Calculated properties

Calculations on Mg2SnSiAs4 (space group I-4, #82) ((100) in-plane biaxial strain of +2%, no out-of-plane cell relaxation) with hybrid DFT (HSE06) yield a computed energy band gap of 1.67 eV.
Calculations on CrNi9Al2 (space group P4/mmm, #123) with DFT (r2SCAN) yield a calculated density of 8.03 g/cm³, an energy relative to competing phases of 4 meV atom⁻¹, a cohesion energy of 4.66 eV per atom and an electronic density of states at the Fermi level N(EF) of 0.74 per eV per atom.
Calculations on AuIrS2 (space group P6_3/mmc, #194) (temperature: 300 K) with DFT (r2SCAN) yield a phonon frequency below which 50% of the heat is carried of 52 1/cm and a phonon frequency below which 90% of the heat is carried of 132 1/cm.
With r²SCAN+rVV10, we obtain for Ac4NiRhBr2 (space group P2/m, #10) a formation energy from the elements of -1.12 eV per atom.
With DFT (r2SCAN), we obtain for Sr2MgAu4In3 (space group P-4m2) an interband contribution to ε2 at 3 eV of 5.5 and an interband contribution to ε2 at 5 eV of 5.2.
With r²SCAN+U shifted to the HSE06 gap, we obtain for Rb2SrU2O7 (space group I4/mmm, #139) an ordinary refractive index at 589 nm of 1.91 and a real part of the refractive index for E ∥ c at 589 nm of 1.98.
With hybrid DFT (HSE06), we obtain for Y2FeNpO8 (space group Cmmm) a computed lowest direct bandgap of 2.70 eV and a computed band gap in the presence of spin-orbit coupling of 2.49 eV.
With r²SCAN with HSE06 band edges, we obtain for Cl on S's site in rock-salt MgS (space group Fm-3m) (remark: further charges may be stable) a (+/0) thermodynamic transition level above the valence band edge of 3.78 eV and a (+/0) thermodynamic transition level below the conduction band edge of 0.02 eV.
Calculations on the (1 1 0) Y3Ru4Ge13 surface (space group Pm-3n, #223) (top layer half a plane of Ru2Ge, then 3 Ge) with DFT (r2SCAN) yield a work function of 4.09 eV.
Calculations on O on P's site in MgHgSi2P4 (space group I-4) with r²SCAN with HSE06 band edges (remark: further charges may be stable) yield a (+/-) thermodynamic transition level above the valence band edge of 1.33 eV and a (+/-) thermodynamic transition level below the conduction band edge of 0.86 eV.
With MACE-MPA-0 (machine-learned potential), we obtain for CaPdGe (space group P6_3/mmc, #194) a Hill shear modulus of 25.73 GPa, a Young's modulus (Voigt–Reuss–Hill average) of 66.67 GPa, an elastic stiffness constant C11 of 134.6 GPa, an elastic stiffness constant C12 of 68.45 GPa, an elastic stiffness constant C13 of 45.07 GPa and an elastic stiffness constant C33 of 39.79 GPa.
With hybrid DFT (HSE06), we obtain for Tb on Cu's site in CuGa3As2Se2 (space group P-4m2) (remark: further charges may be stable; 4f levels left out) a (2+/+) thermodynamic transition level above the valence band edge of 0.94 eV, a (2+/+) thermodynamic transition level below the conduction band edge of 0.03 eV, a (+/0) thermodynamic transition level above the valence band edge of 0.97 eV and a (+/0) thermodynamic transition level below the conduction band edge of 0.00 eV.
Calculations on Eu2CrO3 (space group Immm, #71) with r²SCAN+U yield a cell volume per atom of 14.2 Å³/atom.
With DFT (r2SCAN), we obtain for Zr3Ir2PdIn2Al (space group Amm2) a mean Bader effective charge QB of Zr of 1.65 e, a mean Bader effective charge QB of Ir of -2.32 e, a mean Bader effective charge QB of Pd of -1.81 e, a mean Bader effective charge QB of In of -0.04 e and a mean Bader effective charge QB of Al of 1.57 e.
Calculations on Y3FeO6 (space group Cmc2_1, #36) (temperature: 600 K) with r²SCAN+U yield a phonon frequency below which 50% of the heat is carried of 68 1/cm and a phonon frequency below which 90% of the heat is carried of 192 1/cm.
Calculations on KRbLiVTe4 (space group I-4) with DFT-PBEsol yield a cell volume per atom of 36.1 Å³/atom.